Simulation summary

- (103) CaCu₄Si₃ surface (space group P4/mmm, #123): r2SCAN surface energy 1.2 J m⁻²
- (111) α-plumbic oxide surface (space group Pbcn, #60): r2SCAN+rVV10 surface energy 1.2 J m⁻²
- (111) FeIr₃ surface (space group Pm-3m, #221), top layer FeIr₃, then FeIr₃: r2SCAN surface energy 2.3 J m⁻²
- (01-12) Rh₃CuGa₆ surface (space group P3m1, #156): r2SCAN surface energy 1.2 J m⁻²